{"compound": "double perovskite CrFeLa2O6", "space_group": "P2_1/c", "method": "r2SCAN+rVV10", "cell volume V (20 atoms) [Å³]": 236.6, "volume per atom [Å³]": 11.83}
{"compound": "tin tantalum niobium oxide SnTaNbO6", "space_group": "Cm", "method": "DFT-r2SCAN", "cell volume V [Å³]": 267.5, "number of formula units Z": 2}
{"compound": "sodium plutonium tin telluride Na2PuSnTe4", "space_group": "P2/m", "method": "r2SCAN+rVV10", "cell volume V (Z = 1) [Å³]": 253.0}
{"compound": "ZnGePAs", "space_group": "R3m", "method": "DFT (LDA)", "cell volume V (hexagonal axes) [Å³]": 248.7, "number of formula units Z": 3, "volume per atom [Å³]": 20.72}
{"compound": "CoAg2CuIn2 intermetallic", "space_group": "P3m1", "method": "SevenNet-0 (machine-learned potential)", "cell volume V (Z = 1) [Å³]": 102.6}
{"compound": "SrZn5 intermetallic", "space_group": "P6/mmm", "method": "DFT-HSE06", "cell volume V (Z = 1) [Å³]": 121.7}
{"compound": "Sc4CN3", "space_group": "Pm-3m", "method": "DFT (LDA)", "cell volume V [Å³]": 89.39, "number of formula units Z": 1}
{"compound": "yttrium indium sulfide YInS2", "space_group": "R-3m", "method": "SCAN+rVV10", "cell volume V (hexagonal axes) [Å³]": 305.3, "number of formula units Z": 3}